Calculated properties

Within r²SCAN+DMFT at 600 K with a fixed double counting, Li6Ni2CuN3 (No. 162) is found to have a magnetic-ion contribution to the states at the poorer edge of the DMFT gap (0 if there is no gap or a wide band sets it) of 0.00 %.

Fe5Ni3 (No. 65) was studied in r²SCAN+DMFT at 600 K with a fixed double counting, where its magnetic-ion contribution to the states at the poorer edge of the DMFT gap (0 if there is no gap or a wide band sets it) equals 0.00 %.

Mg3Ni7As4 (No. 12) was studied in PBEsol+DMFT at 600 K with a fixed double counting, where its magnetic-ion contribution to the states at the poorer edge of the DMFT gap (0 if there is no gap or a wide band sets it) equals 0.00 %.

Mg2V3S5 (P-3m1) was studied in PBEsol+DMFT at 600 K, where its magnetic-ion contribution to the states at the poorer edge of the DMFT gap (0 if there is no gap or a wide band sets it) equals 87 %.